tetragonal Ca2Ni4GaGe3 [P-4m2, tetragonal] was studied in r2SCAN, where its worst-axis ρ_0λ equals 19.5 ×10⁻¹⁶ Ω m².

orthorhombic Y2Ir2Ag [Immm, orthorhombic] was studied in r2SCAN, where its worst-axis ρ_0λ equals 19.6 ×10⁻¹⁶ Ω m².

Fe2Pd3Pt [Cmcm] was studied in r2SCAN, where its worst-axis ρ_0λ equals 16.8 ×10⁻¹⁶ Ω m² and its spin polarization of the current equals 57 %.

rhombohedral Y2Mn2Ni15 [R-3m, rhombohedral] was studied in r2SCAN, where its worst-axis ρ_0λ equals 19.3 ×10⁻¹⁶ Ω m² and its spin polarization of the current equals 59 %.

monoclinic Y4RhIr [C2/c, monoclinic] was studied in r2SCAN, where its worst-axis ρ_0λ equals 40.1 ×10⁻¹⁶ Ω m² and its spin polarization of the current equals 4 %.

hexagonal SrHg3 [P6_3/mmc, hexagonal] was studied in r2SCAN, where its worst-axis ρ_0λ equals 15.9 ×10⁻¹⁶ Ω m².

Within r2SCAN, tetragonal Ni3Cu [P4/mmm, tetragonal] is found to have a worst-axis ρ_0λ of 13.3 ×10⁻¹⁶ Ω m².

Within r2SCAN, rhombohedral Ti4WC4N [R-3m, rhombohedral] is found to have a worst-axis ρ_0λ of 13.0 ×10⁻¹⁶ Ω m².

Within r2SCAN, Hf3S4 [Cmmm] is found to have a worst-axis ρ_0λ of 15.7 ×10⁻¹⁶ Ω m².

tetragonal Ce2Co4GeP3 [P-4m2, tetragonal] was studied in r2SCAN, where its worst-axis ρ_0λ equals 83.3 ×10⁻¹⁶ Ω m² and its spin polarization of the current equals 31 %.

SrRu2C2 [Fddd] was studied in r2SCAN, where its worst-axis ρ_0λ equals 55.3 ×10⁻¹⁶ Ω m².

monoclinic La2Ni2Ru [C2/c, monoclinic] was studied in r2SCAN, where its worst-axis ρ_0λ equals 28.0 ×10⁻¹⁶ Ω m².

hexagonal ScNi3Ga2 [P6/mmm, hexagonal] was studied in r2SCAN, where its worst-axis ρ_0λ equals 18.4 ×10⁻¹⁶ Ω m².

tetragonal Ti2CrSi2 [P4/mbm, tetragonal] was studied in r2SCAN, where its worst-axis ρ_0λ equals 24.2 ×10⁻¹⁶ Ω m² and its spin polarization of the current equals 0.0 %.

trigonal Ta10Ge6B [P-31m, trigonal] was studied in r2SCAN, where its worst-axis ρ_0λ equals 22.7 ×10⁻¹⁶ Ω m².

Within r2SCAN, monoclinic Sr2ZnSn2 [C2/m, monoclinic] is found to have a worst-axis ρ_0λ of 232 ×10⁻¹⁶ Ω m².